Calculated properties

At the DFT-HSE06 level, Ca3EuN2I2 (space group P3m1) shows a theoretical direct gap Eg^dir of 1.74 eV. According to DFT-HSE06, RbCoVSe3 (space group P2_1/m) has a theoretical direct gap Eg^dir of 1.10 eV. According to DFT-r2SCAN, BaAl4O7 (space group Pnma) has a theoretical direct gap Eg^dir of 5.16 eV. According to DFT-HSE06, Mg3B2I12 (space group P-3) has a theoretical direct gap Eg^dir of 3.87 eV. According to r2SCAN+U, 2H-CuFeO2 (space group P63/mmc) has a theoretical direct gap Eg^dir of 1.10 eV. According to DFT-HSE06, Tl3Ac2NpTe6 (space group C2/m) has a theoretical direct gap Eg^dir of 2.11 eV. According to DFT-HSE06, Li3MnSbO6 (space group C2) has a theoretical direct gap Eg^dir of 4.32 eV and a theoretical SOC-corrected band gap of 4.21 eV. At the DFT-r2SCAN level, ScSi2O6 (space group P-1) shows a theoretical direct gap Eg^dir of 3.58 eV. According to DFT-HSE06, SrBiO2F (space group P21/m) has a theoretical direct gap Eg^dir of 4.26 eV, a theoretical SOC-corrected band gap of 3.62 eV and a theoretical direct band gap with SOC of 4.16 eV. At the DFT-HSE06 level, MgCr3(SO4)6 (space group R3) shows a theoretical direct gap Eg^dir of 1.44 eV. According to r2SCAN+rVV10, Cs2Cu2ZrS4 (space group C222) has a theoretical direct gap Eg^dir of 2.32 eV. According to DFT-HSE06, Ga4SnO7 (space group Pmn2_1) has a theoretical direct gap Eg^dir of 4.25 eV. According to DFT-HSE06, KLiIn2Br8 (space group I-4m2) has a theoretical direct gap Eg^dir of 3.92 eV, a theoretical SOC-corrected band gap of 3.80 eV and a theoretical direct band gap with SOC of 3.80 eV. At the DFT-HSE06 level, Li2Ca2Si5O13 (space group P-1) shows a theoretical direct gap Eg^dir of 6.72 eV and a theoretical SOC-corrected band gap of 6.71 eV. At the DFT-HSE06 level, BaCo(PO4)2 (space group R-3) shows a theoretical direct gap Eg^dir of 2.59 eV. According to r2SCANh, SrZn2O3 (space group Immm) has a theoretical direct gap Eg^dir of 3.44 eV, a theoretical density of 6.03 g/cm³ and an energy relative to competing phases of 32 meV/atom.